Computed values

Within DFT-r2SCAN, Mg8NiCu2 [C2/m] is found to have a dNN(Mg–Ni) of 2.62 Å and a dNN(Mg–Cu) of 2.65 Å.
BaMnSi2S6 [C2/c] (at 600 K) was studied in DFT-r2SCAN, where its frequency below which phonons contribute 50% of κL equals 48 cm⁻¹ and its frequency below which phonons contribute 90% of κL equals 412 cm⁻¹.
TaWN2 [P-3m1] (on the lattice of TaNbN2) was studied in WC, where its electronic density of states near the Fermi level (within about 0.4 eV) equals 0.375 states/eV per atom.
Within DFT-r2SCAN, AgAcPb2Se4 [I4/mmm] is found to have a conduction-band effective mass of 0.16 mₑ.